CuAl₂(101) (I4/mcm) on a SrTa₂O₆(101) (Pnma) substrate
functional: r2SCAN+rVV10
minimum distance across the interface d_min: 1.78 angstrom
interface dipole Δ: 2.53 eV